{"formula": "URuGa5", "sg": "P4/mmm", "xc": "PET-OMat-S (machine-learned potential)", "cell volume [Å³]": 128.1, "number of atoms in the cell": 7, "volume per atom [Å³]": 18.30}
{"formula": "Mn3Ge2Te5", "sg": "P-3m1", "xc": "r²SCAN+rVV10", "unit cell volume [Å³]": 249.9, "number of atoms in the cell": 10}
{"formula": "LuScSiO5", "sg": "C2/c", "xc": "DFT-r2SCAN", "volume of the unit cell [Å³]": 777.0, "number of formula units Z": 8}
{"formula": "CsRbF2", "sg": "R-3m", "xc": "PET-MAD-S 1.6 (machine-learned potential)", "cell volume V (hexagonal axes) [Å³]": 295.7, "number of formula units Z": 3}
{"formula": "VMo2", "sg": "Cmcm", "xc": "DFT-r2SCAN", "unit cell volume (Z = 4) [Å³]": 177.4}
{"formula": "Sc3Zr", "sg": "P63/mmc", "xc": "DFT-r2SCAN", "cell volume V [Å³]": 194.4, "number of formula units Z": 2}
{"formula": "CdI2-type nickel ditelluride", "xc": "DFT-PBE", "volume of the unit cell [Å³]": 69.96, "number of atoms in the cell": 3}
{"formula": "NaBa4Y3H6O6", "sg": "P21/c", "xc": "DFT-r2SCAN", "cell volume (Z = 2) [Å³]": 680.4}
{"formula": "potassium hexafluoronickelate(IV)", "sg": "Fm-3m", "xc": "SevenNet-l3i5 (machine-learned potential)", "unit-cell volume [Å³]": 559.3, "number of formula units Z": 4}
{"formula": "Ta3W2Mo", "sg": "P3m1", "xc": "MS2", "unit-cell volume (6 atoms) [Å³]": 98.53, "volume per atom [Å³]": 16.42}
{"formula": "BaCaSbF", "sg": "P4/nmm", "xc": "DFT-r2SCAN", "unit cell volume (Z = 2) [Å³]": 237.8, "volume per atom [Å³]": 29.73}
{"formula": "LaPd4Zn2", "sg": "I4/mmm", "xc": "r²SCAN+rVV10", "unit cell volume (14 atoms) [Å³]": 236.5, "volume per atom [Å³]": 16.89}